r²SCAN run on Cu3O2(BO3) in P21/c finished: conventional cell volume (36 atoms) = 359.3 Å³
GGA-PBE run on Rb3Au3Sb2 in R-3m, #166 finished: conventional cell volume (hexagonal axes, Z = 3) = 842.9 Å³
r²SCAN run on fergusonite LuNbO4 in C2/c finished: conventional cell volume (24 atoms) = 284.6 Å³, volume per atom = 11.86 Å³
GGA-PBEsol run on ScZnAl2 in P4/mmm finished: conventional cell volume = 66.00 Å³, number of atoms in the cell = 4
GGA-PBEsol run on MgCu2SiTe2S2 in Pmn21, #31 finished: conventional cell volume (16 atoms) = 357.5 Å³, volume per atom = 22.34 Å³
r²SCAN run on rock-salt YSe in Fm-3m finished: conventional cell volume = 190.5 Å³, number of atoms in the cell = 8
LDA run on In3PAs2 in C2, #5 finished: conventional cell volume (24 atoms) = 631.3 Å³
r²SCAN+D3(BJ) run on Ta3NbSe8 in Imm2, #44 finished: conventional cell volume = 534.8 Å³, number of atoms in the cell = 24, volume per atom = 22.28 Å³
r²SCAN+D4 run on HoOCl in P4/nmm, #129 finished: conventional cell volume = 98.04 Å³, number of formula units Z = 2
r²SCAN run on RbSmO2 in R-3m, #166 finished: conventional cell volume (hexagonal axes) = 218.6 Å³, number of atoms in the cell = 12
GFN1-xTB (tight binding) run on InGa4N5 in Cm, #8 finished: conventional cell volume = 272.7 Å³, number of formula units Z = 2
MS2 run on alpha-Na3AlF6 finished: conventional cell volume (20 atoms) = 231.8 Å³, volume per atom = 11.59 Å³